## K2TiSi3O9 (No. 146)
r²SCAN results
maximum clamped-film piezoelectric constant e31,f: 0.57 C/m2
maximum thin-film energy harvesting figure of merit: 3.3 GPa

## PrPdSb2 (No. 129)
r2SCAN+rVV10 results
Pd-site Vzz: 3.05 ×10²¹ V/m²
electric field gradient asymmetry η at the palladium nucleus: 0.00
magnitude of e²qQ/h at the Pd site: 48.6 MHz
Pd NQR frequency ν_NQR (highest line): 14.6 MHz

## NaCuHgSnS4 (No. 82), on the lattice of AgCuHgSnS4
PBEsol results
frequency of the lowest Γ-point optical mode (negative values denote imaginary frequencies): 30.84 cm⁻¹

## Rh3GaAl2 (No. 123)
r²SCAN results
minimum Rh–Al interatomic distance: 2.58 angstrom
minimum Rh–Ga interatomic distance: 2.59 angstrom